| Formula | Space group | System | Functional | Remark | ΔEf [eV] |
|---|---|---|---|---|---|
| CaBi2O6 | P42/mnm | neutral O vacancy (site 1 of 2), 36-atom cell, from the pure elements | MACE-MPA-0 (machine-learned potential) | - | 0.68 |
| BiSb2ScSe6 | - | neutral antimony-site vacancy (3-fold site) in a sheet, relative to the pure elements, supercell of 20 atoms | DFT (PBEsol) | - | 2.60 |
| Cu2O4Sr | I41/a, #88 | neutral copper-site vacancy, μ_Cu at the Cu-rich limit | r2SCAN meta-GGA | - | 4.52 |
| YbMn2Si2 | I4/mmm | neutral Mn vacancy, Mn-rich | r2SCAN meta-GGA | - | 1.82 |
| Ag2CaLi2 | P4/mmm, #123 | neutral calcium-site vacancy, μ_Ca at the Ca-rich limit | r2SCAN meta-GGA | - | 2.34 |
| ordered Ba0.5Sr0.5Al2O4 | P-31m, #162 | neutral oxygen-site vacancy (4-fold site), relative to the pure elements, supercell of 42 atoms | rev-vdW-DF2 | doubtful: it includes the strain energy of another functional's geometry | 6.47 |
| L21 Co2GeMn | - | neutral cobalt-site vacancy, μ_Co at the Co-rich limit | r2SCAN meta-GGA | - | 1.17 |
| S4Sc2Sr | Pnma, #62 | neutral strontium-site vacancy, μ_Sr at the Sr-rich limit | r2SCAN meta-GGA | - | 6.91 |
| Al2AsGaN2 | P1, #1 | neutral arsenic-site vacancy (site 1 of 2), relative to the pure elements, supercell of 24 atoms | HSE06 hybrid DFT | doubtful: it includes the strain energy of another functional's geometry | 1.66 |
| CdSnSe2 | P-1 | neutral Cd-on-Sn antisite (site 2 of 2), 24-atom cell, from the pure elements | r2SCAN meta-GGA | - | -0.50 |
| Al8NiZr2 | P4/mmm, #123 | neutral aluminum antisite on the zirconium site, relative to the pure elements, supercell of 33 atoms | AM05 | doubtful: it includes the strain energy of another functional's geometry | 2.21 |
| Ge3Si11 | Cm, #8 | neutral silicon-site vacancy (site 2 of 11), supercell size: 28 atoms, chemical potential limit: Si-rich | HSE06 hybrid DFT | doubtful: it includes the strain energy of another functional's geometry | 4.42 |